Computed values

1. U4Ru7Ge6 (No. 229): DFT (r2SCAN) crystallographic density D_x 12.00 g cm⁻³, formation energy ΔE_cp relative to the most competing phases -46 meV per atom, atomisation energy per atom 5.83 eV per atom, DOS at E_F 1.12 per eV per atom
2. VMnCoB2 (No. 44): DFT (r2SCAN) crystallographic density D_x 6.83 g cm⁻³, atomisation energy per atom 5.50 eV per atom, DOS at E_F 0.50 per eV per atom
3. SrRhSn (No. 129): DFT (r2SCAN) crystallographic density D_x 6.62 g cm⁻³, atomisation energy per atom 4.18 eV per atom, DOS at E_F 0.73 per eV per atom
4. Ni3Ga3Si4 (Im-3m): DFT (r2SCAN) crystallographic density D_x 6.12 g cm⁻³, atomisation energy per atom 4.37 eV per atom, DOS at E_F 0.159 per eV per atom